Calculated properties

Crystal	Space group	Case	Method	Result
O3 Sc1 Y1	P63cm	holes in the valence band	r2SCAN+SOC	Seebeck coefficient S at room temperature and doping concentration 1e+18 cm⁻³ 630 uV/K; Seebeck coefficient S at room temperature and doping concentration 1e+19 cm⁻³ 434 uV/K; Seebeck coefficient S at room temperature and doping concentration 1e+20 cm⁻³ 256 uV/K; Seebeck coefficient S at room temperature and doping concentration 1e+21 cm⁻³ 132 uV/K
K2RhTe3O12	R-3m	-	r2SCAN meta-GGA	ab-plane hole mass 4.8 m_0; hole effective mass along the c axis 1.4 m_0